{"formula": "RaIn2Br6", "sg": "R3, No. 146", "xc": "rVV10", "unit cell volume (hexagonal axes) [Å³]": 1040, "number of formula units Z": 3, "volume per atom [Å³]": 38.50}
{"formula": "PbLa2O4", "sg": "Cmcm, No. 63", "xc": "SevenNet-l3i5 (machine-learned potential)", "unit cell volume [Å³]": 511.8, "number of atoms in the cell": 28}
{"formula": "La4BiSbS2", "sg": "P2/m, No. 10", "xc": "r²SCAN+rVV10", "unit cell volume (8 atoms) [Å³]": 241.4, "volume per atom [Å³]": 30.17}
{"formula": "MgCdZnS3", "sg": "R3m", "xc": "TPSS", "unit cell volume (hexagonal axes) [Å³]": 413.1, "number of atoms in the cell": 18}
{"formula": "ordered Mg0.5Hg0.25Zn0.25S", "sg": "Cm, No. 8", "xc": "DFT (PBEsol)", "unit cell volume (16 atoms) [Å³]": 357.2, "volume per atom [Å³]": 22.33}
{"formula": "Hf4Si3Ge", "sg": "Cmmm, No. 65", "xc": "DFT-LDA", "unit cell volume [Å³]": 270.6, "number of formula units Z": 2, "volume per atom [Å³]": 16.91}
{"formula": "CaLaScO4", "sg": "I4mm, No. 107", "xc": "SevenNet-l3i5+D3(BJ) (machine-learned potential)", "unit cell volume [Å³]": 207.6, "number of formula units Z": 2}
{"formula": "Hf6N2O", "sg": "P-31m, No. 162", "xc": "DFT (PBEsol)", "unit cell volume [Å³]": 136.4, "number of atoms in the cell": 9}
{"formula": "Sr6AsN", "sg": "C2/m", "xc": "HISS", "unit cell volume [Å³]": 644.4, "number of formula units Z": 2}
{"formula": "KHBrI", "sg": "P1, No. 1", "xc": "r2SCAN meta-GGA", "unit cell volume [Å³]": 154.6, "number of formula units Z": 1}
{"formula": "Fe3CoPt2Ni2", "sg": "Pmmm, No. 47", "xc": "EAM (force field)", "unit cell volume [Å³]": 93.85, "number of atoms in the cell": 8}
{"formula": "MgCu2Sn", "sg": "P4/mmm, No. 123", "xc": "PET-OMAD-S (machine-learned potential)", "unit cell volume (4 atoms) [Å³]": 63.44}
{"formula": "ZnZr2", "sg": "I4/mmm", "xc": "DFT-LDA", "unit cell volume (6 atoms) [Å³]": 113.3, "volume per atom [Å³]": 18.88}
{"formula": "Mg2Hg3S2Te3", "sg": "R3m", "xc": "DFT (PBEsol)", "unit cell volume (hexagonal axes, 30 atoms) [Å³]": 899.8}
{"formula": "InMo3F12", "sg": "R-3, No. 148", "xc": "r2SCAN meta-GGA", "unit cell volume (hexagonal axes, 48 atoms) [Å³]": 682.6, "volume per atom [Å³]": 14.22}
{"formula": "SrBiZr7O16", "sg": "P1, No. 1", "xc": "r2SCAN meta-GGA", "unit cell volume [Å³]": 323.0, "number of formula units Z": 1}
{"formula": "Ba2LaTaO6", "sg": "R-3, No. 148", "xc": "r²SCAN+D3(BJ)", "unit cell volume (hexagonal axes, Z = 3) [Å³]": 481.7}
{"formula": "Co2Ni2Cu", "sg": "R3m, No. 160", "xc": "PET-OMat-S (machine-learned potential)", "unit cell volume (hexagonal axes, 15 atoms) [Å³]": 164.8}
{"formula": "LuCdSn2", "sg": "P4/nmm, No. 129", "xc": "DFT (PBEsol)", "unit cell volume (8 atoms) [Å³]": 185.3}
{"formula": "matlockite-type SrFCl", "xc": "PET-OMAD-S (machine-learned potential)", "unit cell volume [Å³]": 115.3, "number of formula units Z": 2}
{"formula": "YScInN3", "sg": "Imm2", "xc": "PET-OMat-S (machine-learned potential)", "unit cell volume [Å³]": 157.6, "number of atoms in the cell": 12}
{"formula": "Mg4Mn3S6Se", "sg": "R3m, No. 160", "xc": "DFT (PBEsol)", "unit cell volume (hexagonal axes, Z = 3) [Å³]": 942.6, "volume per atom [Å³]": 22.44}
{"formula": "TaAu5", "sg": "P4/mmm, No. 123", "xc": "r2SCAN meta-GGA", "unit cell volume [Å³]": 104.9, "number of formula units Z": 1, "volume per atom [Å³]": 17.49}
{"formula": "Ca2Y6Th2Sc2C15", "sg": "P2/m, No. 10", "xc": "DFT (PBEsol)", "unit cell volume [Å³]": 838.6, "number of atoms in the cell": 54}